Computed values

Calculations on the In0.625Al0.375As0.9375P0.0625/In0.5Al0.5As heterojunction, strained to InP (001) with HSE06 with spin–orbit coupling yield a CBO (In0.5Al0.5As − In0.625Al0.375As0.9375P0.0625) of 0.153 eV, a VBO (In0.625Al0.375As0.9375P0.0625 − In0.5Al0.5As) of 0.077 eV, a theoretical bandgap of In0.625Al0.375As0.9375P0.0625 of 1.199 eV and a theoretical bandgap of In0.5Al0.5As of 1.429 eV.
Calculations on In0.1875Al0.0625Ga0.75N/AlN on Al0.3125Ga0.6875N(0001) with HSE06 with spin–orbit coupling yield a CBO (AlN − In0.1875Al0.0625Ga0.75N) of 1.83 eV, a theoretical bandgap of In0.1875Al0.0625Ga0.75N of 2.65 eV and a theoretical bandgap of AlN of 5.25 eV.